Simulation summary

monoclinic sodium lithium cobalt oxide (NaLiCoO3) (C2/c) | r2SCAN+U | maximum local spin magnetic moment μ_spin within a sphere 2.12 μ_B
triclinic silver vanadium fluoride (AgV2F12) (P-1) | r2SCAN+rVV10 and HSE06 | centre of the most intense infrared absorption band 710 1/cm | maximum IR mode intensity 1105 km/mol | infrared intensity sum 6649 km/mol | largest ω_LO among the polar modes 825 1/cm
hexagonal nickel oxide (NiO2) (P63mc) | r2SCAN+U+rVV10 | phonon cutoff frequency 703 1/cm | phonon band centre 481 1/cm | T_D derived from the average phonon frequency 923 K | widest phononic band gap 0 1/cm | zero-point energy correction 89.5 meV per atom | specific heat at constant volume at 298 K 0.529 J/(g K)
hexagonal tantalum aluminum carbide (Ta3AlC2) (P63/mmc) | r2SCAN | ħω_p (intraband, unscreened) 1.79 eV | minimum Drude plasma frequency over polarization directions 1.59 eV | energy of the lowest plasmon mode 22.52 eV | solar energy absorption of an opaque layer 44 % | luminous transmittance T_lum for a 10 nm thin film 12 % | hyperbolic bandwidth 0.00 eV
PMCA Cu2ZnSnS4 | r2SCAN (remark: may be too low, without LO-TO splitting) | phonon cutoff frequency 367 1/cm
monoclinic Y4Ni4Ga intermetallic (C2/m) | r2SCAN | principal EFG component V_zz at the Ga site 5.51 ×10²¹ V/m² | EFG asymmetry parameter η at the Ga site 0.73 | absolute value of eQV_zz/h at the gallium nucleus 22.8 MHz | highest Ga NQR frequency 12.4 MHz
Cd3BeSe4 (P-43m), N on Se's site | the study of a defect (r2SCAN+rVV10, against HSE06's band edges, with one trapped carrier's self-interaction removed) | formation energy of the defect with the Fermi level at mid-gap, under growth conditions that favour it 3.03 eV
tetragonal Nd2MgIr2 intermetallic (P4/mbm) | r2SCAN | weighted surface energy of the Wulff shape 1.07 J m-2 | Wulff area ratio A_{hkl}/A_total for the dominant form 37.5 % | flatness of the Wulff construction 1 | elongation ratio of the Wulff shape 1.06 | sphericity of the Wulff shape 0.96 | formation energy E_f of 5 nm NPs -0.373 eV/atom